According to DFT-r2SCAN, Rh₂CrSn [I4/mmm] has a magnetic moment per atom of 0.00 μB/atom.
At the DFT-PBEsol level, MnPb₂ [I4/mcm] (remark: not the ground state) shows a magnetic moment per atom of 1.06 μB/atom.
At the DFT-r2SCAN level, Y₂Ta₃Si₄ [P2₁/c] shows a magnetic moment per atom of 0.00 μB/atom.
At the DFT-r2SCAN level, Ca₃TiO₅ [Pnma] shows a magnetic moment per atom of 0.00 μB/atom.
According to r2SCAN+U, Cs₃AcNp₂O₉ [P3̄m1] has a magnetic moment per atom of 0.00 μB/atom.
At the r2SCAN+U+rVV10 level, CrRuSbO₇ [Pc] shows a magnetic moment per atom of 0.26 μB/atom.
At the r2SCAN+U level, MgFeGaO₄ [Imma] shows a magnetic moment per atom of 0.00 μB/atom.
According to DFT-r2SCAN, Ni₃Ta₇O₂₀ [C2/m] (remark: the magnetic order is undecided) has a magnetic moment per atom of 0.00 μB/atom.
At the DFT-r2SCAN level, Mn₂TaSe₄ [P1̄] shows a magnetic moment per atom of 0.00 μB/atom.
According to DFT-r2SCAN, Sr2HfRuO6 [I4/m] has a magnetic moment per atom of 0.20 μB/atom.
According to DFT-r2SCAN, RhAl₂Si [P6₃/mmc] has a magnetic moment per atom of 0.00 μB/atom.
According to DFT-r2SCAN, W11Cr5 [Pm] has a magnetic moment per atom of 0.02 μB/atom.
According to DFT-r2SCAN, Ta₂NbAl₃B₁₂ [P6/mmm] has a magnetic moment per atom of 0.00 μB/atom.
According to DFT-r2SCAN, silver(II) fluorosulfate [P2₁/c] has a magnetic moment per atom of 0.09 μB/atom.
According to DFT-r2SCAN, MnPt₃Ga [C2/c] has a magnetic moment per atom of 0.00 μB/atom.
According to DFT-r2SCAN, CoPt₂Ni₅ [I4/mmm] (-1.5% uniaxial strain along [001]) has a magnetic moment per atom of 0.76 μB/atom.
According to DFT-r2SCAN, ScFe₈In₄ [I4/mmm] has a magnetic moment per atom of 1.63 μB/atom.
At the DFT-r2SCAN level, Sc₂ZnSn [P4/mmm] shows a magnetic moment per atom of 0.00 μB/atom.
According to r2SCAN+rVV10, CsMnSbS₃ [Cmcm] has a magnetic moment per atom of 0.00 μB/atom.
According to r2SCAN+rVV10, CsMnS₂ [C2/c] has a magnetic moment per atom of 0.00 μB/atom.
According to r2SCAN+rVV10, Ta₅Mo₂As₂ [I4/mmm] has a magnetic moment per atom of 0.00 μB/atom.
According to DFT-r2SCAN, Ta₄CrSi₃ [I4/mcm] has a magnetic moment per atom of 0.00 μB/atom.
According to r2SCAN+U, Sr₂La₂Cr₃MoO₁₂ [C2/m] has a magnetic moment per atom of 0.10 μB/atom.
According to DFT-r2SCAN, BaPt₆B₄ [P3̄m1] has a magnetic moment per atom of 0.00 μB/atom.
At the DFT-r2SCAN level, FePdPt₂ [P4/mmm] shows a magnetic moment per atom of 1.04 μB/atom.
According to DFT-r2SCAN, EuGeN2 [I-42d] has a magnetic moment per atom of 1.75 μB/atom.
According to r2SCAN+U, Sr₂NbWO₆ [Fm3̄m] has a magnetic moment per atom of 0.00 μB/atom.
According to DFT-r2SCAN, Sc₄FeTe [C2/c] has a magnetic moment per atom of 0.00 μB/atom.
According to DFT-r2SCAN, WRu7 [P-6m2] has a magnetic moment per atom of 0.00 μB/atom.
According to r2SCAN+U+rVV10, RbScVBr₆ [P3̄1c] has a magnetic moment per atom of 0.33 μB/atom.
According to BEEF-vdW, CrTi5MoN7 [R3m] has a magnetic moment per atom of 0.15 μB/atom.
According to DFT-r2SCAN, Ni₃Ir₂Pt₂ [C2/m] has a magnetic moment per atom of 0.59 μB/atom.